orthorhombic W6Ti4O25 in Cmmm, No. 65 | r2SCAN+U | volume of the unit cell (Z = 2) 903.0 Å³ | volume per atom 12.90 Å³
MgCd2ZnO4 in P3m1 | SevenNet-l3i5 (machine-learned potential) | volume of the unit cell (8 atoms) 117.1 Å³
Pb2CdSe3 in P-3m1 | PET-MAD-S 1.6 (machine-learned potential) | volume of the unit cell 163.2 Å³ | number of atoms in the cell 6
Ba3TeO6 in R-3 | r2SCANh | volume of the unit cell (hexagonal axes) 509.1 Å³ | number of atoms in the cell 30
rhombohedral ordered Hg0.5Cd0.5S0.75Te0.25 in R3m, No. 160 | r2SCAN | volume of the unit cell (hexagonal axes) 669.5 Å³ | number of atoms in the cell 24
monoclinic Bi3Se2S2 in C2/m, No. 12 | r2SCAN+rVV10 | volume of the unit cell (14 atoms) 410.3 Å³
rhombohedral Al4InNAs4 in R3m, No. 160 | r2SCAN | volume of the unit cell (hexagonal axes, Z = 3) 636.8 Å³ | volume per atom 21.23 Å³
triclinic SnSi5C6 in P1, No. 1 | PET-OMat-S (machine-learned potential) | volume of the unit cell 141.6 Å³ | number of atoms in the cell 12
Hf2ZrSiO8 in P-42m | mBEEF | volume of the unit cell 124.3 Å³ | number of formula units Z 1
NiCuAl in P3m1 | PW91 | volume of the unit cell 37.54 Å³ | number of formula units Z 1
triclinic cobalt sesquioxide (Co2O3) in P-1, No. 2 | r2SCAN+U | volume of the unit cell (Z = 2) 95.20 Å³
niobium metal (Nb) | LDA | volume of the unit cell (2 atoms) 34.30 Å³ | volume per atom 17.15 Å³
triclinic OsSrF6 in P-1, No. 2 | r2SCAN | volume of the unit cell (Z = 1) 103.8 Å³
rhombohedral NiCoRu2 in R-3m, No. 166 | r2SCAN (remark: doubtful) | volume of the unit cell (hexagonal axes, 12 atoms) 147.8 Å³
trigonal Zn2BeMgS4 in P3m1, No. 156 | PBEsol | volume of the unit cell 149.9 Å³ | number of formula units Z 1 | volume per atom 18.74 Å³
hexagonal Ni5Sc in P6/mmm, No. 191 | PBE | volume of the unit cell (Z = 1) 77.38 Å³
orthorhombic Al6RuRh5 in Cmmm, No. 65 | r2SCAN | volume of the unit cell (Z = 2) 316.1 Å³
W2MoAl in P42/mmc | r2SCAN | volume of the unit cell (8 atoms) 122.3 Å³
tetragonal RhBaSbF in P4/nmm, No. 129 | PET-MAD-S 1.6 (machine-learned potential) | volume of the unit cell (Z = 2) 183.1 Å³
hexagonal Ru47Re8Ca in P-6m2, No. 187 | r2SCAN | volume of the unit cell (56 atoms) 772.2 Å³
Pb2ZrSnO6 in P4/mmm | MACE-MPA-0 (machine-learned potential) | volume of the unit cell (Z = 1) 144.3 Å³
hexagonal MnHfGe in P-62m, No. 189 | r2SCAN | volume of the unit cell 149.1 Å³ | number of atoms in the cell 9
beta-elemental tin | r2SCAN | volume of the unit cell 110.4 Å³ | number of atoms in the cell 4
Cd4TeS3 in R3m | r2SCAN+rVV10 | volume of the unit cell (hexagonal axes) 653.0 Å³ | number of formula units Z 3
orthorhombic PdSr2BaO5 in Immm, No. 71 | PET-MAD-S 1.6 (machine-learned potential) | volume of the unit cell 275.8 Å³ | number of formula units Z 2
K2Na2HgAs2 in R-3m | r2SCAN | volume of the unit cell (hexagonal axes, Z = 3) 701.8 Å³ | volume per atom 33.42 Å³
MnCo2 in I4/mmm | r2SCAN | volume of the unit cell 70.56 Å³ | number of atoms in the cell 6
W3Ni3C in Fd-3m | r2SCAN | volume of the unit cell 1334 Å³ | number of atoms in the cell 112
BaZn in Pm-3m | mBEEF | volume of the unit cell 71.22 Å³ | number of formula units Z 1
rhombohedral GaBPAs in R3m, No. 160 | HSE06 | volume of the unit cell (hexagonal axes, Z = 3) 202.4 Å³
monoclinic TiNaRbO3 in C2/c, No. 15 | r2SCAN+rVV10 | volume of the unit cell 351.4 Å³ | number of formula units Z 4
CaTiO3 in Imma | PBE | volume of the unit cell 229.8 Å³ | number of formula units Z 4